Computed values

MnVO3(SO4) [P1], element: Li; r2SCAN+U+rVV10; mean voltage of filling it with Li 3.83 V; capacity on filling it with Li 104 mAh/g